{"formula": "hexagonal Al3 Hf3 Ru1 Si2", "sg": "P6̄2m, hexagonal", "xc": "r²SCAN", "average atomic basin volume of hafnium from Bader analysis [Å^3]": 14.7, "average atomic basin volume of ruthenium from Bader analysis [Å^3]": 30.6, "average atomic basin volume of aluminum from Bader analysis [Å^3]": 7.7, "average atomic basin volume of silicon from Bader analysis [Å^3]": 25.2}
{"formula": "orthorhombic Co1 Ta1 Zn1", "sg": "Cmcm, orthorhombic", "xc": "r²SCAN", "average atomic basin volume of tantalum from Bader analysis [Å^3]": 14.3, "average atomic basin volume of cobalt from Bader analysis [Å^3]": 14.4, "average atomic basin volume of zinc from Bader analysis [Å^3]": 12.4}
{"formula": "tetragonal Ag4 Br1 Cl1 I2", "sg": "I4̄2m, tetragonal", "xc": "r2SCAN+rVV10", "average atomic basin volume of silver from Bader analysis [Å^3]": 22.7, "average atomic basin volume of iodine from Bader analysis [Å^3]": 37.6, "average atomic basin volume of bromine from Bader analysis [Å^3]": 31.5, "average atomic basin volume of chlorine from Bader analysis [Å^3]": 26.9}
{"formula": "rhombohedral Ca1 Pd2 Zn1", "sg": "R3̄m, rhombohedral", "xc": "r²SCAN", "average atomic basin volume of calcium from Bader analysis [Å^3]": 14.1, "average atomic basin volume of palladium from Bader analysis [Å^3]": 23.8, "average atomic basin volume of zinc from Bader analysis [Å^3]": 16.5}
{"formula": "monoclinic As2 Ba1 Pt2", "sg": "C2/m, monoclinic", "xc": "r²SCAN", "average atomic basin volume of barium from Bader analysis [Å^3]": 27.6, "average atomic basin volume of platinum from Bader analysis [Å^3]": 23.9, "average atomic basin volume of arsenic from Bader analysis [Å^3]": 22.8}
{"formula": "triclinic Br12 Cs1 I7", "sg": "P1̄, triclinic", "xc": "r2SCAN+rVV10", "average atomic basin volume of cesium from Bader analysis [Å^3]": 41.2, "average atomic basin volume of iodine from Bader analysis [Å^3]": 39.2, "average atomic basin volume of bromine from Bader analysis [Å^3]": 38.0}
{"formula": "CaCuAs2O7", "sg": "P21/c", "xc": "r2SCAN+U", "average atomic basin volume of calcium from Bader analysis [Å^3]": 11.9, "average atomic basin volume of copper from Bader analysis [Å^3]": 10.8, "average atomic basin volume of arsenic from Bader analysis [Å^3]": 7.7, "average atomic basin volume of oxygen from Bader analysis [Å^3]": 14.7}
{"formula": "Y3Pt3Al8", "sg": "C2/m", "xc": "r²SCAN", "average atomic basin volume of yttrium from Bader analysis [Å^3]": 15.4, "average atomic basin volume of platinum from Bader analysis [Å^3]": 34.9, "average atomic basin volume of aluminum from Bader analysis [Å^3]": 13.0}
{"formula": "tetragonal Au1 Rh2 Y3", "sg": "P4/mmm, tetragonal", "xc": "r²SCAN", "average atomic basin volume of yttrium from Bader analysis [Å^3]": 14.9, "average atomic basin volume of rhodium from Bader analysis [Å^3]": 26.3, "average atomic basin volume of gold from Bader analysis [Å^3]": 28.7}
{"formula": "trigonal Ba1 P2 Pt2 Y1", "sg": "P3̄m1, trigonal", "xc": "r²SCAN", "average atomic basin volume of barium from Bader analysis [Å^3]": 25.4, "average atomic basin volume of yttrium from Bader analysis [Å^3]": 14.3, "average atomic basin volume of platinum from Bader analysis [Å^3]": 24.3, "average atomic basin volume of phosphorus from Bader analysis [Å^3]": 20.5}
{"formula": "tetragonal Mn1 O8 Se2 Zn1", "sg": "I4̄m2, tetragonal", "xc": "r2SCAN+U", "average atomic basin volume of zinc from Bader analysis [Å^3]": 8.9, "average atomic basin volume of manganese from Bader analysis [Å^3]": 9.4, "average atomic basin volume of selenium from Bader analysis [Å^3]": 8.0, "average atomic basin volume of oxygen from Bader analysis [Å^3]": 13.5}
{"formula": "EuCo2Si2", "sg": "I4/mmm", "xc": "r²SCAN", "average atomic basin volume of europium from Bader analysis [Å^3]": 17.2, "average atomic basin volume of cobalt from Bader analysis [Å^3]": 13.9, "average atomic basin volume of silicon from Bader analysis [Å^3]": 15.7}
{"formula": "Rb6SrCl8", "sg": "Fm-3m", "xc": "r2SCAN+rVV10", "average atomic basin volume of rubidium from Bader analysis [Å^3]": 28.6, "average atomic basin volume of strontium from Bader analysis [Å^3]": 18.6, "average atomic basin volume of chlorine from Bader analysis [Å^3]": 38.5}
{"formula": "tetragonal In1 Pt2 Sb1 Zr2", "sg": "I4̄2d, tetragonal", "xc": "r²SCAN", "average atomic basin volume of zirconium from Bader analysis [Å^3]": 14.9, "average atomic basin volume of platinum from Bader analysis [Å^3]": 26.7, "average atomic basin volume of indium from Bader analysis [Å^3]": 21.5, "average atomic basin volume of antimony from Bader analysis [Å^3]": 25.1}
{"formula": "rhombohedral Co7 Ir1 Mn1 Zr3", "sg": "R3m, rhombohedral", "xc": "r²SCAN", "average atomic basin volume of zirconium from Bader analysis [Å^3]": 13.4, "average atomic basin volume of manganese from Bader analysis [Å^3]": 12.6, "average atomic basin volume of cobalt from Bader analysis [Å^3]": 13.4, "average atomic basin volume of iridium from Bader analysis [Å^3]": 20.3}
{"formula": "rhombohedral Ag3 S8 Sb1 Y3", "sg": "R3̄m, rhombohedral", "xc": "r²SCAN", "average atomic basin volume of silver from Bader analysis [Å^3]": 19.0, "average atomic basin volume of yttrium from Bader analysis [Å^3]": 14.5, "average atomic basin volume of antimony from Bader analysis [Å^3]": 17.0, "average atomic basin volume of sulfur from Bader analysis [Å^3]": 27.6}
{"formula": "Mg3Ni2", "sg": "R-3", "xc": "r²SCAN", "average atomic basin volume of magnesium from Bader analysis [Å^3]": 6.9, "average atomic basin volume of nickel from Bader analysis [Å^3]": 29.8}
{"formula": "RbPdPaS3", "sg": "Cmcm", "xc": "r2SCAN+rVV10", "average atomic basin volume of rubidium from Bader analysis [Å^3]": 26.2, "average atomic basin volume of palladium from Bader analysis [Å^3]": 19.1, "average atomic basin volume of protactinium from Bader analysis [Å^3]": 18.7, "average atomic basin volume of sulfur from Bader analysis [Å^3]": 27.2}
{"formula": "Sr5Bi2Te2S6", "sg": "P-3m1", "xc": "r2SCAN+rVV10", "average atomic basin volume of strontium from Bader analysis [Å^3]": 18.8, "average atomic basin volume of bismuth from Bader analysis [Å^3]": 25.5, "average atomic basin volume of tellurium from Bader analysis [Å^3]": 41.3, "average atomic basin volume of sulfur from Bader analysis [Å^3]": 34.2}
{"formula": "double perovskite Nd₂MgIrO₆", "xc": "r²SCAN", "average atomic basin volume of neodymium from Bader analysis [Å^3]": 15.8, "average atomic basin volume of magnesium from Bader analysis [Å^3]": 4.4, "average atomic basin volume of iridium from Bader analysis [Å^3]": 11.9, "average atomic basin volume of oxygen from Bader analysis [Å^3]": 12.3}
{"formula": "VF3", "sg": "I41/a", "xc": "r2SCAN+U", "average atomic basin volume of vanadium from Bader analysis [Å^3]": 7.8, "average atomic basin volume of fluorine from Bader analysis [Å^3]": 14.6}
{"formula": "orthorhombic Cu1 Sr3 Zn2", "sg": "Pnma, orthorhombic", "xc": "r²SCAN", "average atomic basin volume of strontium from Bader analysis [Å^3]": 24.9, "average atomic basin volume of copper from Bader analysis [Å^3]": 28.0, "average atomic basin volume of zinc from Bader analysis [Å^3]": 41.1}
{"formula": "tetragonal As3 Ca2 Ni4 Sb1", "sg": "P4̄m2, tetragonal", "xc": "r²SCAN", "average atomic basin volume of calcium from Bader analysis [Å^3]": 13.3, "average atomic basin volume of nickel from Bader analysis [Å^3]": 14.5, "average atomic basin volume of antimony from Bader analysis [Å^3]": 22.3, "average atomic basin volume of arsenic from Bader analysis [Å^3]": 21.3}
{"formula": "monoclinic Au6 Rh1 Zr2", "sg": "C2/m, monoclinic", "xc": "r²SCAN", "average atomic basin volume of zirconium from Bader analysis [Å^3]": 12.8, "average atomic basin volume of rhodium from Bader analysis [Å^3]": 17.3, "average atomic basin volume of gold from Bader analysis [Å^3]": 19.6}